Ta4Rh5Ga in Pmmm was studied in r2SCAN, where its per-atom electron population of the occupied Ga(4p) states equals 2.2 and its EF-referenced center of mass of the occupied Ga 4p partial DOS equals -4.02 eV. Within r2SCAN, Ca2Ni4GaSn3 in P-4m2 is found to have a per-atom electron population of the occupied Sn(5s) states of 1.5, an EF-referenced center of mass of the occupied Sn 5s partial DOS of -7.76 eV, a per-atom electron population of the occupied Sn(5p) states of 3.2 and an EF-referenced center of mass of the occupied Sn 5p partial DOS of -2.92 eV.